Calculated properties

Mo2Te3Se (P3m1)
functional: rev-vdW-DF2
conventional cell volume: 144.4 Å³
number of formula units Z: 1

β-Co
functional: DFT (PBEsol)
volume of the unit cell: 41.68 Å³
number of atoms in the cell: 4

TaPtAl (F-43m)
functional: DFT (PBEsol)
cell volume: 217.3 Å³
number of formula units Z: 4

KNa4In2 (C2/m)
functional: r2SCAN meta-GGA
volume of the unit cell: 435.1 Å³
number of formula units Z: 2
volume per atom: 31.08 Å³

Ta8Al2SiGe (P422)
functional: r²SCAN-L
unit cell volume: 200.7 Å³
number of formula units Z: 1
volume per atom: 16.72 Å³

CdGeN2 (P-6m2)
functional: rev-vdW-DF2
conventional cell volume (Z = 1): 65.09 Å³
volume per atom: 16.27 Å³

HfWO4 (I4_1md)
functional: r2SCAN meta-GGA
remark: doubtful
conventional cell volume: 284.4 Å³
number of atoms in the cell: 24

BaSrI4 (P-6)
functional: r²SCAN+rVV10
cell volume (18 atoms): 706.0 Å³
volume per atom: 39.22 Å³

KAs4N3O6 (P6/mmm)
functional: r²SCAN+rVV10
cell volume (Z = 1): 218.8 Å³

B3Sb2As (P3m1)
functional: r2SCAN meta-GGA
unit cell volume (6 atoms): 100.2 Å³

CeTi2O6 (P-31m)
functional: r²SCAN+rVV10
unit-cell volume (9 atoms): 108.2 Å³

Ti (P6/mmm)
functional: DFT-LDA
cell volume V: 47.45 Å³
number of atoms in the cell: 3
volume per atom: 15.82 Å³

SrInSe2 (P1)
functional: r²SCAN+rVV10
conventional cell volume: 251.6 Å³
number of formula units Z: 2

Rh2TiSn (Fm-3m)
functional: r2SCAN meta-GGA
conventional cell volume: 251.2 Å³
number of formula units Z: 4

Mg2CdZnO4 (P-4m2)
functional: SevenNet-0 (machine-learned potential)
volume of the unit cell: 107.3 Å³
number of formula units Z: 1
volume per atom: 13.41 Å³

MnReI6 (P-31m)
functional: r²SCAN+U+rVV10
unit cell volume (Z = 1): 291.9 Å³
volume per atom: 36.49 Å³